First-principles data

r²SCAN+rVV10 gives Ga3InK2I6 (space group C2/m) a unit cell volume of 922.8 Å³ and a number of formula units Z of 2.